OFR2 gives HfNbZr2Ti4As4 in Amm2, #38 a unit cell volume (24 atoms) of 407.3 Å³.
DFT-r2SCAN predicts that neodymium scandium oxide (Nd3ScO6) in R-3, #148 has a unit cell volume (hexagonal axes, 60 atoms) of 943.2 Å³ and a volume per atom of 15.72 Å³.